formula & symmetry & case & theory & remark & surface energy [J/m2] \\
\hline
Ba2Pd3Tl & R-3m & (10-11) surface & r2SCAN meta-GGA & - & 0.4 \\
MnSi2 & I4/mcm & (101) surface, 5.4 Å film & PW91 & doubtful: it includes the strain energy of another functional's geometry & 1.6 \\
La3Si(001) surface & I4/mmm & - & DFT (PBE) & - & 0.6 \\
NbAs2(100) surface & C2/m & 4.1 Å film & DFT (PBEsol) & - & 1.3 \\
TlCl3(010) surface & Cmcm & - & r2SCAN+rVV10 & - & 0.1 \\
SnZnTi2(110) surface & Pmmm & 9.5 Å film & DFT (PBEsol) & - & 1.4 \\
Zn3V(110) surface & P4/mmm & - & r2SCAN meta-GGA & - & 1.7 \\
Fe3C2(110) surface & I4/mmm & 8.0 Å film & DFT (PBEsol) & doubtful: it includes the strain energy of another functional's geometry & 1.0 \\
TiNa2Cl6(10-12) surface & P-31m & - & r2SCAN+rVV10 & - & 0.2 \\
RhCe(111) surface & Cmcm & - & DFT (PBE) & - & 1.0 \\
AuThGe(10-12) surface & P63/mmc & - & r2SCAN+rVV10 & - & 1.3 \\
Zn3SSeTe & P3m1 & (11-20) surface, 6.1 Å film & PET-OMat-S (machine-learned potential) & - & 0.3 \\
Pa3In & I4/mmm & (112) surface & r2SCAN+rVV10 & - & 1.6 \\
NbTiSi2(010) surface & Immm & 6.7 Å film & DFT (PBEsol) & - & 1.5 \\
Au3Sc2(001) surface & I4/mmm & - & r2SCAN meta-GGA & - & 1.4 \\
AgW2(001) surface & Fmmm & 6.9 Å film & r2SCAN meta-GGA & - & 4.0 \\
Al6NiPt3(11-20) surface & P3m1 & 4.2 Å film & DFT (PBEsol) & - & 1.7 \\
AcAlN2 & P21/c & (100) surface & r2SCAN+rVV10 & - & 1.2 \\
Pd2Sr2Na(001) surface & Immm & - & r2SCAN meta-GGA & - & 0.6 \\
Sn3Cu4Ti2(0001) surface & P3m1 & - & r2SCAN meta-GGA & - & 0.7 \\
WC-type MoN(11-20) surface & P-6m2 & 7.1 Å film & MACE-MPA-0 (machine-learned potential) & - & 2.1 \\
ScCu2InO4 & C2/m & (010) surface, 4.8 Å film & DFT-LDA & - & 1.2 \\
HoTiTaO6 & Pna21 & (001) surface & r2SCAN meta-GGA & - & 1.4 \\
SnGeO4(100) surface & P-421m & 9.2 Å film & PET-OMAD-S (machine-learned potential) & - & 1.1 \\
Al2BaGe2(100) surface & Pnma & - & r2SCAN meta-GGA & - & 0.8 \\
TiGeSi(110) surface & F222 & 8.5 Å film & DFT-LDA & doubtful: it includes the strain energy of another functional's geometry & 2.2 \\
WMo3 & R-3m & (0001) surface, 4.6 Å film & DFT (PBE) & - & 3.1 \\
T1-Mo5Si3(101) surface & - & - & r2SCAN+rVV10 & - & 2.8 \\
GeSiO4 & P21/c & (010) surface, 8.6 Å film & rigid-ion Morse (force field) & - & 1.9 \\
Sr2AuO2Br & R-3m & (0001) surface & r2SCAN+rVV10 & may be polar & 1.6 \\
half-Heusler SnAuY(110) surface & F-43m & 11.7 Å film & PET-OMAD-S (machine-learned potential) & - & 1.3 \\
TaRu3C & Pm-3m & (110) surface & DFT (PBEsol) & - & 2.4 \\